DFT results

Calculations on AgZn2InSe3S (P1, #1) (light: sun, lifetime: 1, gap: HSE06, bands: semilocal) with AMSET (on r2SCAN's bands) yield an electron drift mobility in the PV cell of 538.2 cm²/(V s) and a μh in the photovoltaic cell of 40.4 cm²/(V s).
Calculations on YAlTe3 (Cmc21, #36) with AMSET (on r2SCAN's bands) yield an electron drift mobility in the PV cell of 46.9 cm²/(V s) and a μh in the photovoltaic cell of 60.0 cm²/(V s).